## rhombohedral In₂Li₃ (R3̄m)
DFT (PBEsol) results
elastic constant C33: 82.21 GPa
elastic constant C44: 20.31 GPa
Poisson's ratio (Hill average): 0.215
longitudinal speed of sound in a polycrystal: 3.834 km/s
transverse speed of sound in a polycrystal: 2.309 km/s
elastic Debye temperature: 288.0 K

## ZrGeC2 (R3m)
DFT (PBEsol) results
elastic constant C33: 314.9 GPa
elastic constant C44: 11.01 GPa
Poisson's ratio (Hill average): 0.373

## trigonal GaAl₂N₃ (P3̄m1)
DFT (PBEsol) results
elastic constant C33: 619.1 GPa
elastic constant C44: 165.6 GPa
Poisson's ratio (Hill average): 0.192
longitudinal speed of sound in a polycrystal: 9.850 km/s
transverse speed of sound in a polycrystal: 6.082 km/s
elastic Debye temperature: 972.9 K

## trigonal Nb₂TaC₃ (P3̄m1)
r2SCAN meta-GGA results
elastic constant C33: 566.7 GPa
elastic constant C44: 250.0 GPa
Drude plasma energy (mean over directions): 7.147 eV
Drude plasma energy (in the basal plane): 7.190 eV
Drude plasma energy (along c): 7.061 eV
resistivity times mean free path, ρλ (mean over directions): 8.147 10⁻¹⁶ Ω m²

## rhombohedral GaInN₂ (R3̄m), (0001) biaxial strain, ε = -2%
DFT (PBEsol) results
elastic constant C33: 457.7 GPa
elastic constant C44: 115.1 GPa
energy relative to the unstrained cell: 13.20 meV/atom
mean in-plane stress, positive in tension: -9.854 GPa
Poisson's ratio (Hill average): 0.274
longitudinal speed of sound in a polycrystal: 6.884 km/s

## YScAlN3 (P3m1)
DFT (PBEsol) results
elastic constant C33: 428.4 GPa
elastic constant C44: 124.4 GPa
Poisson's ratio (Hill average): 0.249
longitudinal speed of sound in a polycrystal: 8.560 km/s
transverse speed of sound in a polycrystal: 4.951 km/s
elastic Debye temperature: 730.5 K

## tetragonal Ti₂ZrVN₄ (P4/mmm)
DFT (PBEsol) results
elastic constant C33: 582.1 GPa
elastic constant C44: 139.0 GPa
Poisson's ratio (Hill average): 0.240
longitudinal speed of sound in a polycrystal: 9.152 km/s
transverse speed of sound in a polycrystal: 5.352 km/s
elastic Debye temperature: 824.1 K

## trigonal MgPb₂S₃ (P3̄m1)
DFT-LDA results
elastic constant C33: 111.1 GPa
elastic constant C44: 49.63 GPa
Poisson's ratio (Hill average): 0.288
longitudinal speed of sound in a polycrystal: 4.183 km/s
transverse speed of sound in a polycrystal: 2.284 km/s
elastic Debye temperature: 269.6 K